Simulation summary

Calculations on LiPbPuBr6 [No. 163] with hybrid DFT (HSE06) yield a calculated Eg of 3.29 eV.
Calculations on La2Zn2Ge3 [No. 63] with DFT (r2SCAN) yield an interband part of Im ε(ω) at a photon energy of 3 eV of 18 and an interband part of Im ε(ω) at a photon energy of 5 eV of 7.9.
Calculations on MnInCr2O6 [P1] with r²SCAN+U yield a V/N of 10.5 Å^3/atom.
With DFT (r2SCAN), we obtain for Mn2Ni5Ga [No. 139] a maximum sphere-projected spin moment of 3.55 μB.
With PBEsol+DMFT at 600 K with a fixed double counting, paramagnetic, we obtain for Ti5Co2AuC5 [No. 51] (double counting: fixed, bands: pbesol, kelvin: 600) a paramagnetic DMFT band gap of 0.0 eV, a correlation-induced mass enhancement calculated with DMFT of 2.04, a Sommerfeld coefficient γ per formula unit from DMFT of 50.9 mJ/(mol K²), a maximum persistent local magnetic moment along one axis in the paramagnetic state (DMFT) of 0.76 μB and a max. local √⟨m_z²⟩ (DMFT) of 1.58 μB.
With DFT (r2SCAN), we obtain for Ba2Pd(PO4)2 [C2/m] (at 300 K) a lattice thermal conductivity along the a axis of 3.4 W/(m·K), a κph ∥ b of 4.7 W/(m·K) and a c-axis phonon thermal conductivity kph of 3.0 W/(m·K).
Calculations on BaAl2O4 [No. 182] with DFT (r2SCAN) yield a powder d_eff of 0.00 pm/V and a maximum SHG coefficient d for parallel pump and harmonic polarizations of 0.00 pm/V.
With MACE-MPA-0 (machine-learned potential), we obtain for Ba3O2S [P-3m1] (remark: without LO-TO splitting) an ω_max(Γ) of 342 cm⁻¹.
Calculations on 2H-AgCoO2 [P63/mmc] with r²SCAN+U + spin-orbit coupling yield a relaxation-time-normalized electrical conductivity of the undoped crystal parallel to the a axis at 900 K of 0.0010 ×10¹⁸ per Ω m s and a conductivity-to-relaxation-time ratio (undoped, c direction, 900 K) of 0.0011 ×10¹⁸ per Ω m s.
With DFT (PBEsol), we obtain for Zn3SSeTe [Imm2] a heat of formation of -0.59 eV per atom.
With r²SCAN+rVV10 shifted to the HSE06 gap, we obtain for NaTlAgCl3 [No. 11] an index of refraction at 44° to the a-axis for a wavelength of 589 nm of 1.95, a b-axis refractive index at 589 nm of 1.97 and a n (λ = 589 nm, E at 31° to c) of 2.00.
With r²SCAN + spin-orbit coupling, we obtain for C7H7NO6Sr [No. 2] a spin-orbit-induced spin splitting in the valence band of 0.00 meV, a valence-band spin-splitting strength αv of 0.00 eV Å, a conduction-band spin splitting of 0.00 meV and a linear spin-splitting coefficient of the conduction band of 0.00 eV Å.
Calculations on Ca2Rh3IrAs4 [P-4m2] with DFT (r2SCAN) yield a ħω_p of 3.72 eV, a Fermi-surface rms average of vF of 4.73 ×10⁵ m/s, a ρ0 × λ of 17.9 ×10⁻¹⁶ Ω m², a lowest plasma frequency ωp of 1.38 eV, a maximum plasma frequency of 4.45 eV and a ρ × λ (best axis) of 12.5 ×10⁻¹⁶ Ω m².
Calculations on VIrSn [No. 216] (temperature: 300, grain: 50) with Boltzmann equation in PET-MAD, on a structure that the potential relaxed and DFT didn't yield an isotropic average of the lattice thermal conductivity κl at 300 K from MLP-based BTE calculations of 10.24 W/(m·K), a lattice contribution to the thermal conductivity at 300 K, maximum over all directions (Boltzmann transport, machine-learnt potential) of 10.24 W/(m·K), a MLIP-BTE phonon thermal conductivity at 300 K, minimised over all directions of 10.24 W/(m·K), a MLIP-based Boltzmann-transport lattice thermal conductivity anisotropy (highest/lowest direction) at 300 K of 1.00, a MLIP-BTE average κ_lat at 300 K with no isotope scattering of 10.35 W/(m·K) and a mode-averaged relative phonon linewidth ⟨Γ/ω⟩ (MLFF + BTE, 300 K) of 0.96 %.
Calculations on PtAlO4 [No. 47] with OFR2 yield a density of states within about 0.4 eV of the Fermi energy of 0.513 states/eV per atom.
Calculations on Zn2MnTa2O8 [No. 15] with r²SCAN + spin-orbit coupling yield a magnetocrystalline anisotropy K of 0.020 MJ/m³ and a magnetocrystalline energy of 0.018 meV per magnetic atom.